At the SevenNet-l3i5 (machine-learned potential) level, Mg5Ge [R32] shows a unit cell volume (hexagonal axes, 18 atoms) of 388.9 Å³ and a volume per atom of 21.60 Å³.
According to DFT (r2SCAN), tetragonal Cu2Pr2O2TeSe [No. 99] has a unit cell volume of 152.2 Å³ and a number of atoms in the cell of 8.
At the hybrid DFT (HSE06) level, Cu2CdCl4 [I-42m] shows a unit cell volume (14 atoms) of 347.2 Å³.
At the DFT (PBEsol) level, rhombohedral Al4In3P4As3 [No. 160] shows a unit cell volume (hexagonal axes, Z = 3) of 989.4 Å³.
At the DFT (r2SCAN) level, Ag6AuF12 [P-1] shows a unit cell volume (Z = 1) of 289.4 Å³.
According to r2SCANh, rhombohedral MgPb2TeO6 [No. 146] has a unit cell volume (hexagonal axes, Z = 3) of 381.3 Å³ and a volume per atom of 12.71 Å³.
According to DFT-LDA, monoclinic P2Se [No. 12] (remark: doubtful: it relaxed to a cell whose proportions differ from the given one's by over 8%) has a unit cell volume (12 atoms) of 250.6 Å³ and a volume per atom of 20.88 Å³.
At the vdW-DF2 level, monoclinic Zn2Mg3S3Se2 [No. 8] shows a unit cell volume (20 atoms) of 487.0 Å³.
At the hybrid DFT (HSE06) level, orthorhombic RhAlMo2 [No. 65] shows a unit cell volume of 116.4 Å³ and a number of atoms in the cell of 8.
According to PBE+U, rhombohedral Cr3MgO7 [No. 148] has a unit cell volume (hexagonal axes, Z = 6) of 761.6 Å³.
At the HISS level, C15 Pt2Na [No. 227] shows a unit cell volume of 421.1 Å³ and a number of atoms in the cell of 24.
According to PET-MAD-S 1.6+D3(BJ) (machine-learned potential), monoclinic Cd2Sn2Se3Te [No. 12] has a unit cell volume (16 atoms) of 413.2 Å³.
According to r2SCAN+rVV10, Hg3RuS2F6 [P-3m1] has a unit cell volume of 219.0 Å³ and a number of atoms in the cell of 12.
According to BLYP, tetragonal Cd4HfSc3 [No. 123] has a unit cell volume of 182.8 Å³ and a number of formula units Z of 1.
At the DFT (PBEsol) level, zinc-blende ZnS [No. 216] shows a unit cell volume (8 atoms) of 153.9 Å³.
At the AM05 level, monoclinic PdRb2SeS [No. 12] shows a unit cell volume of 556.7 Å³ and a number of formula units Z of 4.
According to DFT (r2SCAN), monoclinic AgNa5As2S8 [No. 6] has a unit cell volume of 411.7 Å³ and a number of formula units Z of 1.
According to r2SCAN+rVV10, fischesserite AuAg3Se2 has a unit cell volume of 983.5 Å³ and a number of formula units Z of 8.
According to DFT (r2SCAN), tetragonal MoTi [No. 129] has a unit cell volume of 64.96 Å³ and a number of atoms in the cell of 4.
According to DFT (r2SCAN), rhombohedral TaCuF6 [No. 148] has a unit cell volume (hexagonal axes) of 335.8 Å³ and a number of formula units Z of 3.
According to SevenNet-0 (machine-learned potential), tetragonal Zn2CdMgO4 [No. 111] has a unit cell volume of 107.8 Å³ and a number of atoms in the cell of 8.
At the DFT (PBEsol) level, tetragonal Hg2Mg2Sr [No. 139] shows a unit cell volume (10 atoms) of 257.9 Å³ and a volume per atom of 25.79 Å³.
According to DFT (PBEsol), Ca2Ni3CuSnSi [P3m1] has a unit cell volume of 145.3 Å³ and a number of formula units Z of 1.
At the PBE+D3(BJ) level, wurtzite GaAs [No. 186] shows a unit cell volume of 92.67 Å³ and a number of atoms in the cell of 4.